DFT results

MnPt3Se8 (R-3m) by r2SCAN+SOC -> m<sub>L</sub>(Mn) with spins along the a direction 0.025 μ_B